{"formula": "CeNi2As2", "sg": "I4/mmm", "xc": "GGA-PBE", "remark": "other calculations of this phase find no net moment", "magnetic moment per formula unit [μB]": 1.02}
{"formula": "AlHfVO6", "sg": "P312, trigonal", "xc": "r2SCAN meta-GGA", "magnetic moment per formula unit [μB]": 0.00}
{"formula": "V5In", "sg": "Cmmm, orthorhombic", "xc": "r2SCAN meta-GGA", "total magnetic moment [μB per formula unit]": 0.00}
{"formula": "ScMoO3", "sg": "P-1, triclinic", "xc": "HSE06 hybrid DFT", "total magnetic moment [μB/formula unit]": 0.00}